DFT results

HfFe4Sb in F-43m
functional: r2SCAN meta-GGA
modulus of the Hf atomic spin moment with SO coupling: 0.62 μB
modulus of the Fe atomic spin moment with SO coupling: 2.64 μB
total spin magnetic moment with spin-orbit coupling: 9.05 μB per formula unit

MnWF6 in R-3
functional: r2SCAN+U
3d orbital population per Mn atom (occupied states): 5.1
normalized first moment of the occupied Mn 3d projected density of states about the VBM: -2.19 eV
5d orbital population per W atom (occupied states): 3.3
normalized first moment of the occupied W 5d projected density of states about the VBM: -3.89 eV
2p orbital population per F atom (occupied states): 5.6
normalized first moment of the occupied F 2p projected density of states about the VBM: -5.14 eV

MgMnN2 in I-42d, double counting: following, bands: r2scan, kelvin: 600
functional: r2SCAN+DMFT at 600 K, paramagnetic
gap in the paramagnetic DMFT spectral function: 0.0 eV
long-lived local magnetic moment (DMFT): 1.65 μB
instantaneous local moment (DFT+DMFT): 2.44 μB

LaAgSbF in P4/nmm
functional: r2SCAN meta-GGA
V/N: 21.4 A^3/atom

Mg3PdGa3Si2 in P-62m
functional: r2SCAN meta-GGA
N(E_F): 0.17 per eV per atom

Ca2Rh4Ga3Sn in P-4m2
functional: r2SCAN meta-GGA
electronic density of states N(E_F) with SO coupling: 0.47 per eV per atom

Mg2Au5Ga in Pbam
functional: r2SCAN meta-GGA
CIE L*: 91
CIELAB a*: 0.00
CIELAB yellow-blue coordinate b*: 2
chroma in the CIE L*a*b* colour space: 2

GaAsO4 in P21/c
functional: r2SCAN+rVV10
D_calc: 6.13 g cm⁻³
energy relative to the most stable decomposition products: -64 meV/atom
cohesive energy: 4.62 eV per atom
observed: GaAsO4 (hexagonal, P3121): density = 4.2 g/cm³ (calculated from X-ray cell)

K6O2ClBr in Cmmm
functional: MACE-MPA-0 (machine-learned potential)
remark: without LO-TO splitting
highest-frequency Γ mode without LO–TO splitting: 286 cm-1

c-In2O3, tungsten–carbon defect pair (W_In–C_O)
functional: HSE06 hybrid DFT
remark: the host may rearrange around C_O–W_In(+8); C_O–W_In(+8) may not be converged; a level of C_O–W_In may be missing
μ_spin(q = +8): 1 μB

C9H14O4S in P-1
functional: r2SCAN+rVV10
electron effective mass at 3° from the normal to the ac plane: 5.3 m₀
m_e* at 3° from a: 20 m₀

CuAlTe2 in Pm, at 0.5 GPa
functional: PET-OMAD-S+D3(BJ) (machine-learned potential)
remark: doubtful
V/N: 22.7 A^3/atom

BaPd5Si2 in Immm
functional: r2SCAN meta-GGA
maximum ρλ over the transport axes: 21.0 ×10⁻¹⁶ Ω m²

Mg2Zn2In in P4/mbm
functional: r2SCAN meta-GGA
Zn-3d N(E_F) per eV per Zn atom: 0.007
In-5s N(E_F) per eV per In atom: 0.048
In-5p N(E_F) per eV per In atom: 0.51

Sc2Pt2InGa3 in Cm
functional: r2SCAN meta-GGA
In-site V_zz: 3.41 ×10²¹ V/m²
η_Q(In): 0.91
abs(C_Q) for In: 63.7 MHz
maximum indium nuclear quadrupole resonance (NQR) frequency: 9.86 MHz

Zn3MnO4 in I-42m
functional: r2SCAN+U
Zn–O nearest-neighbor distance: 1.97 Å
Mn–O nearest-neighbor distance: 2.05 Å

BaCa3Ir in Pm-3m
functional: r2SCAN meta-GGA
formation energy per atom: -0.20 eV per atom

AgPSe2 in P212121
functional: r2SCAN+rVV10 and r2SCAN
C44: 11.7 GPa
C55: 9.6 GPa
C66: 7.1 GPa

K2NiF4-type Ba2ZrO4, substitutional titanium on the zirconium site, 1 in 5
functional: r2SCAN meta-GGA
lattice constant a: 4.156 Å
lattice constant c: 13.46 Å
average nearest-neighbor distance at the 6-coordinate dopant site: 1.999 Å
change in average atomic volume: -2.026 %

Ru2GeGa in P4/mmm
functional: HSE06 hybrid DFT
compression modulus: 238 GPa

Mg3HgSe4 in P-43m, selenium self-interstitial, in the growth that favours it most
functional: r2SCAN+rVV10 with HSE06 band edges
formation energy with the Fermi level at midgap: 1.50 eV

L10 NiFe in P4/mmm
functional: MS-B86bl
remark: doubtful: it includes the strain energy of another functional's geometry
formation energy per atom: -0.10 eV per atom

CuAgAl2Te4 in Aem2
functional: MS2
remark: doubtful: it includes the strain energy of another functional's geometry
relative energy E_rel (reference: I-4 ordering): 38.26 meV/atom

Li2AgSb in Cmcm
functional: r2SCAN+rVV10
D_calc: 4.95 g cm⁻³
energy relative to the most stable decomposition products: 49 meV/atom
cohesive energy: 2.74 eV per atom